Calculations on the junction between Ba0.5Pb0.5Hf0.25Ti0.75O3 and PbTi0.75Sn0.25O3 on a (001) BiSc0.75In0.25O3 substrate with a dielectric-dependent hybrid + spin-orbit coupling yield a hole barrier from the first layer into the second of -0.325 eV, a theoretical first layer's gap of 2.81 eV and a theoretical second layer's gap of 2.52 eV.
Calculations on the junction between LaGaO3 and SrGe0.75Hf0.25O3 on a (001) SrGe0.75Hf0.25O3 substrate with a dielectric-dependent hybrid + spin-orbit coupling yield a hole barrier from the first layer into the second of -0.003 eV, a theoretical first layer's gap of 5.922 eV and a theoretical second layer's gap of 4.681 eV.